## Fe9(PO4)8 (space group P-1)
HSE06 results
calculated direct gap Eg^dir: 1.63 eV

## rhombohedral AgSc3C (space group R-3c, no. 167)
r²SCAN results
N(EF): 0.91 per eV per atom

## monoclinic ScAc2Tl3Se6 (space group C2/m, no. 12)
r2SCAN+rVV10 results
mean Bader effective charge QB of Tl: 0.55 e
mean Bader effective charge QB of Sc: 1.82 e
mean Bader effective charge QB of Ac: 1.98 e
mean Bader effective charge QB of Se: -1.24 e

## monoclinic SnCdO3 (space group P21/m, no. 11)
r²SCAN results
atomic volume: 15.0 A^3/atom

## rhombohedral Zn5Cd3Se4Te4 (space group R3m, no. 160), [0001] axis strained uniaxially by -1.5%
PET-OMAD-S (machine-learned potential) results
strain energy: 1.379 meV atom⁻¹
applied uniaxial stress (σ > 0 for tension): -1.092 GPa

## SrHTe (space group R3m)
HSE06 results
calculated electronic band gap: 3.08 eV

## amorphous 42.9Al2O3·57.1SiO2
r2SCAN+rVV10 results
remark: a learned potential made the glass; this method failed its lab check; its conductivities tend to be low
AF thermal conductivity at 300 K: 1.10 W/m·K
thermal diffusivity κ/(ρc) at 300 K: 0.522 mm²/s

## tetragonal NbGaO4 (space group I41md, no. 109)
r²SCAN results
bulk modulus: 222 GPa